Simulation summary

r2SCAN meta-GGA predicts that Ti₆FeNi₅ [P2/m] has an energy above hull of 50 meV/atom, a cohesive energy of 4.99 eV/atom, a states at Fermi level of 0.93 per eV per atom, an unenhanced Sommerfeld coefficient of 26.3 mJ/(mol K²) and a density of 6.60 g/cm³.